Computed values

According to DFT (r2SCAN), Au in Al at 600 K has a free energy of segregation to grain boundaries of -0.470 eV, a segregation energy at the deepest site of -0.527 eV and a volume added per dissolved atom of 0.616 Å³.